DFT results

r2SCAN+rVV10 run on Sb–Te–Se glass (28 at.% Sb, 20 at.% Te and 52 at.% Se) (remark: a learned potential made the glass) finished: density = 5.34 g/cm³
r2SCAN+U run on WMo2O6 (Pbcn, no. 60) finished: density = 7.44 g/cm³, energy above competing phases = 21 meV/atom
r2SCAN+rVV10 run on amorphous In62Zn24Al9Ga5 oxide (remark: a learned potential made the glass) finished: density = 6.331 g/cm³, Young's modulus = 108.467 GPa, mean coordination of the cations = 5.127, mean bond length = 2.083 Å, formation energy = -1.879 eV/atom
optB86b-vdW run on α-CF4 (C2/c, no. 15) finished: density = 2.24 g/cm³, energy above competing phases = -1079 meV/atom
r2SCAN+rVV10 run on AlHfON glass (20.8 at.% Al, 20.8 at.% Hf, 29.2 at.% O and 29.2 at.% N) (remark: a learned potential made the glass) finished: density = 6.93 g/cm³
DFT-r2SCAN run on Zr12Zn12O (F-43m), no spin finished: density = 7.25 g/cm³, cohesive energy = 4.08 eV/atom, states at Fermi level = 0.774 per eV per atom
DFT-r2SCAN run on FeInO2F2 (I41md, no. 109) finished: density = 5.49 g/cm³, energy above competing phases = 110 meV/atom, cohesive energy = 4.52 eV/atom
r2SCAN+rVV10 run on Zn2GeTe4 (I-4, no. 82) finished: density = 5.72 g/cm³, energy above competing phases = 15 meV/atom, cohesive energy = 2.80 eV/atom
r2SCAN+rVV10 run on CdSnGe2Te4 (P4/mmm) finished: density = 6.61 g/cm³, energy above competing phases = 67 meV/atom, cohesive energy = 3.03 eV/atom, states at Fermi level = 0.05 per eV per atom
r2SCAN+rVV10 run on amorphous Al50Hf29Sc21 oxide (remark: a learned potential made the glass) finished: density = 5.49 g/cm³
DFT-r2SCAN run on CaFeO2 (P-421m, no. 113) finished: density = 4.26 g/cm³, energy above competing phases = 75 meV/atom, cohesive energy = 5.39 eV/atom
DFT-r2SCAN run on LiScAs2O7 (C2, no. 5) finished: density = 3.80 g/cm³
r2SCAN+rVV10 run on AlSrON glass (28.1 at.% Al, 20.3 at.% Sr, 29.9 at.% O and 21.7 at.% N) (remark: a learned potential made the glass) finished: density = 3.786 g/cm³, Young's modulus = 99.494 GPa, mean coordination of the cations = 4.875, mean bond length = 2.249 Å, formation energy = -2.328 eV/atom
DFT-r2SCAN run on Ti4Mn3Pt (Pmmm, no. 47) finished: density = 8.27 g/cm³, cohesive energy = 4.64 eV/atom, states at Fermi level = 0.45 per eV per atom
DFT-r2SCAN run on ZnGa2SiAs4 (I-42m, no. 121) finished: density = 5.00 g/cm³, energy above competing phases = 1 meV/atom, cohesive energy = 3.28 eV/atom
r2SCAN+U run on Y5V2O12 (P-1, no. 2) finished: density = 5.07 g/cm³, energy above competing phases = 10 meV/atom
DFT-r2SCAN run on ordered Ta0.5Nb0.5Se4 (P422, no. 89) finished: density = 6.565 g/cm³, mean distance to the nearest neighbour = 2.567 Å, lattice constant a = 5.962 Å, lattice constant c = 6.444 Å, mean distance from the Se site to its 5 nearest neighbours = 2.797 Å
DFT-r2SCAN run on CaHfBr6 (P-31m, no. 162) finished: density = 3.92 g/cm³, energy above competing phases = 32 meV/atom, cohesive energy = 3.90 eV/atom
DFT-r2SCAN run on Y5NiSe4 (I4/m, no. 87) finished: density = 5.68 g/cm³
r2SCAN+rVV10 run on gallium zinc oxide glass (Zn/(Ga+Zn) = 0.35) (remark: a learned potential made the glass) finished: density = 5.27 g/cm³
DFT-r2SCAN run on Ba18Y11RhMo6O54 (P-1) finished: density = 6.07 g/cm³, energy above competing phases = 6 meV/atom, cohesive energy = 6.16 eV/atom
DFT-r2SCAN run on Ni2Pd9Cu (P4/mmm) finished: density = 11.1 g/cm³
DFT-r2SCAN run on Ag3Sn6As (P2/m, no. 10) finished: density = 6.57 g/cm³, energy above competing phases = 60 meV/atom, cohesive energy = 3.06 eV/atom, states at Fermi level = 0.17 per eV per atom
r2SCAN+U run on CuCoB2O5 (P21/c, no. 14) finished: density = 4.19 g/cm³, energy above competing phases = 78 meV/atom